Calculated properties

IrSi/ZnTe(110) Schottky junction | r²SCAN | interface energy: 1.42 J/m²
amorphous Ge34Te53Se13 | r2SCAN+rVV10 (remark: a learned potential made the glass; this method failed its lab check; its conductivities tend to be low) | Allen-Feldman thermal conductivity (600 K): 0.141 W/(m K)
Pt6Te7I in #160, well-separated dopants | r²SCAN (remark: doubtful: the reference from which the result counts may be unsound) | interaction energy of the pair (negative for attraction): -0.130 eV
MoMnAlC in P-3m1 | r²SCAN | log moment slope with log volume: 0.95 | hydrostatic bulk modulus: 168 GPa
PbSnO3/Sr0.5Ca0.5SnO3 heterostructure (substrate: Sr0.5Ca0.5SnO3(001)) | a dielectric-dependent hybrid + spin-orbit coupling (remark: this method failed a lab check: barrier for electrons) | electron barrier from the first layer into the second: 0.312 eV
HgCdTe2(001) [P-4m2] [zincblende (100)]/ZnSb2O6(100) [P4_2/mnm] heterostructure | r2SCAN+rVV10 with HSE06 band edges | valence offset (film less substrate): 3.37 eV | conduction offset (film less substrate): 0.986 eV
Cr2GeTe6 in #162 | r2SCAN+rVV10 | field gradient Vzz (Cr): 0.99 ×10²¹ V/m² | field gradient's asymmetry (Cr): 0.00 | quadrupole coupling size (Cr): 3.61 MHz | highest NQR line (Cr): 1.80 MHz | field gradient Vzz (Ge): 1.21 ×10²¹ V/m² | field gradient's asymmetry (Ge): 0.00
Mo5As4 in I4/m, (310) surface, ending in As over Mo, As and Mo | r²SCAN | tensile surface stress averaged over directions: 0.3 N/m
AlP(100) [F-43m]/AlNbO4(001) [C2/m] heterostructure | r2SCAN+rVV10 with HSE06 band edges | valence offset (film less substrate): 3.61 eV | conduction offset (film less substrate): 0.761 eV
Mn5NiCu4 in #156 | PBEsol (remark: not the ground state; doubtful: the run may have ended in a false, metastable or unconverged electronic or spin state) | spin polarisation near the Fermi level: 5.48 % | largest spin moment on one atom: 1.975 μB
Ca5V3O12F in #2 | r²SCAN | electronic permittivity: 3.38 | ionic permittivity: 7.82 | refractive index: 1.84 | birefringence: 0.024 | reflectance below the gap: 0.087 | electronic polarisability: 29.8 Å³ per formula unit
GdTlSe2 in #166 | r²SCAN | net magnetic moment: 1.8 μB per atom
Ca5(PO4)3F in #176, holes | r2SCAN + spin-orbit coupling (remark: The holes are so heavy that they may hop rather than move in bands, which the calculation assumes) | Seebeck coefficient at 900 K (doping 1e+18 per cm³): 849 μV/K | Seebeck coefficient at 900 K (doping 1e+19 per cm³): 651 μV/K | Seebeck coefficient at 900 K (doping 1e+20 per cm³): 453 μV/K | Seebeck coefficient at 900 K (doping 1e+21 per cm³): 256 μV/K
CsAsS2 in #15 | r2SCAN+rVV10 | mean electron effective mass: 0.89 electron masses
CrV(PO4)2F2 in #2 | r2SCAN+U | nearest neighbours (P–O): 1.50 Å | nearest neighbours (V–O): 1.81 Å | nearest neighbours (V–F): 1.88 Å | nearest neighbours (Cr–O): 1.95 Å
monoclinic LaTaO4 in P21/c, N on O's site, site 4e at 0.33 0.67 0.95, in the growth that favours it most | r2SCAN with HSE06 band edges | formation energy with Fermi level in mid gap: 1.42 eV
YRhIn(11-21) in #189, outermost layer RhIn, subsurface Y | r²SCAN | work function: 4.0 eV
Y5Co2Au2 in #2 | r²SCAN | volume: 23 Å³ per atom
KLuO2 in #194 | r²SCAN | hole mass (harmonic mean over directions): 1.303 m_e
B4P2AsSb in #115, -4.5% uniaxial deformation along [001] | PBEsol | volume: 13 Å³ per atom
YbBiGeO5 in #61 | r²SCAN | sizes of spin moments (with spin-orbit coupling, Yb): 0.86 μB
amorphous silver-indium-selenium (22 at.% Ag, 7 at.% In and 71 at.% Se) | r2SCAN+rVV10 (remark: a learned potential made the glass; this method failed its lab check; its conductivities tend to be low) | Allen-Feldman thermal conductivity (100 K): 0.165 W/(m K) | Allen-Feldman thermal conductivity (150 K): 0.173 W/(m K) | Allen-Feldman thermal conductivity (200 K): 0.177 W/(m K) | Allen-Feldman thermal conductivity (250 K): 0.178 W/(m K) | Allen-Feldman thermal conductivity (400 K): 0.180 W/(m K) | Allen-Feldman thermal conductivity (500 K): 0.180 W/(m K)
alpha-PbO2-type MgF2, Ag(Mg) center, 1 out of 8 | PBEsol | net spin moment of the cell: 1 μB | largest spin moment on one atom: 0.594 μB
Cs2ZrSe3 in #63, electrons | r2SCAN + spin-orbit coupling | Seebeck coefficient at 300 K (doping 1e+18 per cm³): -571 μV/K | Seebeck coefficient at 300 K (doping 1e+19 per cm³): -375 μV/K | Seebeck coefficient at 300 K (doping 1e+20 per cm³): -195 μV/K | Seebeck coefficient at 300 K (doping 1e+21 per cm³): -23 μV/K